r²SCAN predicts that neutral H at an interstitial site (Hᵢ) in Th3P4-type trihafnium tetranitride (28-atom cell, N-rich) has a formation energy of 2.5 eV.
r2SCAN+U and HSE06 predicts that MoZrCa₂O₆ in P2₁/c, no. 14 has a static dielectric constant of 26.
a thermal average over PBEsol's bands (fitted to HSE06's) gives ordered Ga₁.₅Al₀.₅O₃ in R3, no. 146 (carriers: electrons) an electrons' conductivity mass on HSE06's bands of 0.305 mₑ.
mTASK gives Al5P2As2Sb in Imm2 a mean electron effective mass of 0.32 m_e.
r2SCAN+rVV10 shifted to the HSE06 gap gives CsY10C4I18 in P-1 a direct absorption at 589 nm of 1.4 per μm.
r2SCAN+rVV10 shifted to the HSE06 gap gives Sr₃GeTe₄ in Pmn2₁, no. 31 a refractive index at long wavelengths of 2.64, an electronic permittivity of 6.99, a refractive index at 589 nm of 3.02, a birefringence at long wavelengths of 0.097, a birefringence at 589 nm of 0.079 and an onset of direct absorption at 1 per μm of 2.33 eV.
PET-OMat-S (machine-learned potential) predicts that NbY₄N₅ in I4, no. 79 has a bulk modulus of 174 GPa.
r²SCAN predicts that Cd₄Mg₃Se₇ in R3m, no. 160 has a formation energy of -1.1 eV/atom.
HSE gives Ru₃Ti₅ in P4/mmm, no. 123 a lowest optical phonon at the zone centre (negative if imaginary) of 89.48 cm⁻¹.
HSE predicts that Sc at the Hf position paired with Sc at the Hf position (ScHf–ScHf) in ferroelectric orthorhombic hafnium(IV) oxide (remark: the host may rearrange around Sc_Hf–Sc_Hf(+1)) has a transition level above valence band (+1/0) of 0.53 eV and a transition level below conduction band (+1/0) of 5.56 eV.
r²SCAN gives Ba2CuO4 in I4/mmm a width of hyperbolic range of 0.72 eV and a mean interband ε2 from 800 to 2500 nm of 5.4.
r2SCAN+rVV10 shifted to the HSE06 gap gives Ag2SiF7 in C2/c a refractive index at 589 nm (nearly perpendicular to the ab plane) of 0.98, a refractive index at 589 nm (along b) of 1.40 and a refractive index at 589 nm (at 8° from a) of 2.07.